Q: What does DFT-r2SCAN give for cubic Li$_{3}$Sb?
A: The energy separation ΔE to the next valence band is 0.00 eV.

Task: estimate the r²SCAN+rVV10 result for C14H20O4 (P-1).
Answer: energy separation ΔE to the next valence band 0.14 eV

Task: estimate the r²SCAN+rVV10 result for ReNCl$_{4}$ (I4, tetragonal).
Answer: energy separation ΔE to the next valence band 0.00 eV

Task: estimate the DFT-r2SCAN result for Li2CaZnF6 (R3).
Answer: energy separation ΔE to the next valence band 0.00 eV

Q: What does r²SCAN+rVV10 give for KGeAsSe$_{3}$ (P2$_{1}$/m, monoclinic)?
A: The energy separation ΔE to the next valence band is 0.66 eV.

Task: estimate the DFT-r2SCAN result for KNa$_{2}$AlO$_{3}$ (Pnma, orthorhombic).
Answer: energy separation ΔE to the next valence band 0.00 eV

Q: What does DFT-r2SCAN give for Ba$_{2}$CaCrO$_{6}$ (Fm-3m, cubic)?
A: The energy separation ΔE to the next valence band is 0.00 eV.

Task: estimate the r²SCAN+rVV10 result for Ca3In2Cl8 (C2/m).
Answer: energy separation ΔE to the next valence band 0.01 eV

Q: What does DFT-r2SCAN give for Ga2SeS2 (Cc)?
A: The energy separation ΔE to the next valence band is 0.76 eV.

Task: estimate the DFT-r2SCAN result for SrC$_{2}$O$_{4}$·H$_{2}$O (P-1, triclinic).
Answer: energy separation ΔE to the next valence band 0.00 eV

Q: What does DFT-r2SCAN give for LiCa$_{2}$TcN$_{4}$ (Pmn2$_{1}$, orthorhombic)?
A: The energy separation ΔE to the next valence band is 0.00 eV.

Task: estimate the r²SCAN+rVV10 result for monoclinic BaCaGeS₄ (P2₁/m, No. 11).
Answer: energy separation ΔE to the next valence band 0.18 eV

Q: What does DFT-r2SCAN give for Rb$_{2}$LiVO$_{4}$ (Cmc2$_{1}$, orthorhombic)?
A: The energy separation ΔE to the next valence band is 0.00 eV.

Q: What does DFT-r2SCAN give for Cs$_{2}$CO$_{3}$ (Pnma, orthorhombic)?
A: The energy separation ΔE to the next valence band is 0.00 eV.

Task: estimate the DFT-r2SCAN result for Zn$_{2}$PtO$_{4}$ (P4$_{3}$22, tetragonal).
Answer: energy separation ΔE to the next valence band 0.00 eV

Task: estimate the DFT-r2SCAN result for KBaRhF$_{6}$ (F-43m, cubic).
Answer: energy separation ΔE to the next valence band 0.00 eV

Task: estimate the DFT-r2SCAN result for NdTm$_{3}$S$_{6}$ (P2$_{1}$/m, monoclinic).
Answer: energy separation ΔE to the next valence band 0.33 eV